H$_\text{i}$ in orthorhombic Ba$_{4}$PtTi$_{2}$O$_{10}$ (Cmce, No. 64) was studied in r²SCAN with HSE06 band edges, where its (+/0) thermodynamic transition level above the valence band edge equals 2.60 eV and its (+/0) thermodynamic transition level below the conduction band edge equals 1.10 eV.